HfZr<sub>2</sub>SrBa<sub>2</sub>O<sub>9</sub> in P-3m1, No. 164 by G0W0+BSE => refractive index at 589 nm with excitons 2.111
GaBN<sub>2</sub> in Pmc2<sub>1</sub>, No. 26 by HSE06+BSE => refractive index at 589 nm with excitons 2.284